Computed values

r²SCAN+rVV10 run on MnScInSe₃ [Cmcm] finished: calculated minimum direct energy gap = 1.21 eV
HSE06 run on Ca₃VO₆ [Cmc2₁] finished: calculated minimum direct energy gap = 2.48 eV
HSE06+D3 run on γ-sulfur [P2/c] finished: calculated minimum direct energy gap = 3.23 eV, density ρ = 2.14 g/cc, decomposition energy (negative if stable) = 3 meV atom⁻¹; vs measured: density = 2.05 g/cm³ (gamma, monoclinic, given as specific gravity)
HSE06 run on Lu₂IBr₅ [R3m] finished: calculated minimum direct energy gap = 4.85 eV